{"compound": "CuGaOS", "space_group": "P21/c", "system": "interstitial Ni", "method": "r2SCAN, against HSE06's band edges", "defect's donor level, below the conduction-band bottom [eV]": 0.69, "defect's deepest level, from the nearer band edge [eV]": 0.64}
{"compound": "TaNiP2", "space_group": "#62", "method": "r2SCAN", "plasma frequency [eV]": 2.86, "rms Fermi velocity [×10⁵ m/s]": 4.07, "resistivity times mean free path [×10⁻¹⁶ Ω m²]": 26.0, "lowest plasma frequency [eV]": 2.39, "highest plasma frequency [eV]": 3.22, "resistivity times mean free path along best axis [×10⁻¹⁶ Ω m²]": 21.8}